{"formula": "Au₃Ho₃Sb₄", "sg": "I4̄3d", "xc": "DFT (r2SCAN)", "mean on site force constant (Ho) [N/m]": 80, "mean on site force constant (Au) [N/m]": 114, "mean on site force constant (Sb) [N/m]": 117}